Q: What does r²SCAN give for 4H-SiC (space group P63mc)?
A: The ΘD (elastic) is 1194 K.
When it is measured, the Debye temperature is 1300 K (4H, 300 K).

Q: What does GGA-PBEsol give for Ti2V (space group P-3m1)?
A: The ΘD (elastic) is 323.9 K.

Q: What does GGA-PBEsol give for Hf₄Pt₃Au (space group Pm)?
A: The ΘD (elastic) is 231.0 K.

Q: What does GGA-PBEsol give for HfAuCuIn (space group F4̄3m)?
A: The ΘD (elastic) is 213.3 K.

Q: What does GGA-PBEsol give for Zn₂SiO₄ (space group I4̄2m)?
A: The ΘD (elastic) is 417.3 K.
Experiment gives Zn2SiO4 (willemite, R-3) a Debye temperature of 815 K (298 K, calorimetric, effective value from room-temperature heat capacity).